Calculated properties

Q: What does r2SCAN and r2SCAN+rVV10 give for Rb3ZnBr5 (space group Pnma, no. 62)?
A: The static ε_r is 6.0.

Task: estimate the r²SCAN result for Y8C3NSe4 (space group R-3m, no. 166) (remark: metallic, and in good metals electrons carry most of the heat).
Answer: bulk modulus divided by modulus of rigidity 1.44, longitudinal elastic wave velocity (v_l) 6.04 km s⁻¹, transverse speed of sound 3.63 km s⁻¹, mean sound speed 4.01 km s⁻¹, Debye temp. 441 K and κ_ph,min 1.0 W/m·K

In experiments on MgGeN2 (Pna21), the density is 4.41 g/cm³ (X-ray density, X-ray powder diffraction).
Q: What does r²SCAN give for wurtzite-derived MgGeN2?
A: The volumetric mass density is 4.42 g/cc, the energy relative to the most stable decomposition products is -255 meV/atom and the atomisation energy per atom is 4.53 eV atom⁻¹.

Task: estimate the r²SCAN result for Li3VO4 (space group Pmn21, no. 31) (at 600 K).
Answer: lattice thermal conductivity along the a axis within a single 100 nm grain 6.1 W/m·K, lattice contribution to the thermal conductivity along b within one grain of size 100 nm 4.4 W/m·K and lattice contribution to the thermal conductivity along c within one grain of size 100 nm 7.0 W/m·K

Task: estimate the PET-MAD, on structures that it relaxed and DFT didn't result for a (001) slab of HgAl4 (space group P21/m, no. 11) (remark: on the first side of (001), next to Hg).
Answer: activation energy for dissociative chemisorption of H2O(g) (ML potential energies and geometries) 1.56 eV, energy barrier for H2O(ads) dissociation from a machine learning force field (MLFF), with structures optimised by the same model 1.76 eV, H2O dissociation TS energy from a machine-learning potential on structures it optimized 1.56 eV and H2O dissociation final-state energy E_FS (adjacent fragments, ML potential energies and geometries) 1.29 eV

Q: What does r2SCAN+rVV10 give for Ba2PdPtBi4 (space group Amm2)?
A: The cell volume per atom is 30.5 Å³/atom.

Q: What does MACE-MPA-0 (machine-learned potential) give for AgMgBi (space group C2/m)?
A: The lowest zone-center optical phonon frequency (negative if imaginary) is 19.06 cm⁻¹.

Task: estimate the Meep, on r2SCAN result for TaMn2Pd9 (space group I4/mmm, no. 139).
Answer: wire-grid polarisation extinction ratio for 365 nm light 33.0 dB and 365 nm transmittance as a wire-grid polarizer 69 %